Within r2SCAN meta-GGA, the hafnium zirconium silicide HfZr7Si8 (space group Cm) is found to have a cell volume of 561.9 Å³ and a number of formula units Z of 2.

Within r2SCAN meta-GGA, Ag6AuZn (space group Amm2) is found to have a cell volume (16 atoms) of 270.7 Å³ and a volume per atom of 16.92 Å³.

Within GGA-PBE, Cs2TeO4 (space group P-3m1) is found to have a unit cell volume (Z = 2) of 364.3 Å³ and a volume per atom of 26.02 Å³.

Within r2SCAN+rVV10, Cs2Pt(CN)6 (space group Fm-3m) is found to have a unit cell volume of 1310 Å³ and a number of atoms in the cell of 60.